DFT results

At the r2SCAN meta-GGA level, Ba₂TiTaS₆ in #166 shows a cell volume V (hexagonal axes, Z = 6) of 1396 Å³ and a volume per atom of 23.27 Å³.
According to DFT (PBEsol), 4H-SiC has a cell volume V (Z = 4) of 82.81 Å³.
At the r²SCAN+rVV10 level, K₂ZrSe₂S in #15 shows a cell volume V of 736.6 Å³ and a number of atoms in the cell of 24.
At the r2SCAN meta-GGA level, TiGa₂F₈ in #12 shows a cell volume V of 291.9 Å³ and a number of formula units Z of 2.
At the DFT (PBEsol) level, ScNb₂Si₂ in #127 shows a cell volume V (10 atoms) of 161.2 Å³.
According to r²SCAN+rVV10, Zn₃AlSb₃ in #143 has a cell volume V of 1825 Å³ and a number of formula units Z of 11.
At the r²SCAN+U level, CuCdF4 in I4/mcm shows a cell volume V (24 atoms) of 292.1 Å³.
At the r²SCAN+rVV10 level, ZnHPO₄·H₂O in #1 shows a cell volume V of 107.0 Å³ and a number of formula units Z of 1.